DFT results

At the DFT-PBEsol level, monoclinic ordered InP0.375Sb0.625 [Cm, no. 8] (ordered, space group Cm, 42% unlike pairs) shows a total energy with respect to the Cm configuration with 54% unlike-atom pairs of 4.731 meV/atom.